Computed values

| Formula | Space group | Method | Line resistivity at 8 nm linewidth and 300 K (square cross-section, r2SCAN) [micro-ohm cm] |
|---|---|---|---|
| fluorite-type PtSn2 | Fm-3m | r2SCAN meta-GGA | 23.0 |
| Na₃CaAg₈ | R3m | r2SCAN meta-GGA | 22.4 |